DFT results

P63/mmc RhTe(10-10) on F-43m ScPdSb(110) / r2SCAN+rVV10 / shortest interfacial contact distance: 2.63 Å / interface dipole barrier: 0.68 eV
YInO3 (10-10)/GdInO3 (10-10) / r2SCAN+rVV10 with HSE06 band edges (remark: 4f levels left out) / valence band offset ΔE_v (positive if lower in GdInO3): -0.01 eV / conduction band offset ΔE_c (positive if lower in GdInO3): 0.02 eV
Rh2GeAs (space group Pmn21) / DFT-r2SCAN / Bader partial charge averaged over Rh sites: -0.27 e / Bader partial charge averaged over Ge sites: 0.45 e / Bader partial charge averaged over As sites: 0.08 e
Pd2AlSn (space group P4/mmm) / DFT-r2SCAN / theoretical band gap E_g: 0.00 eV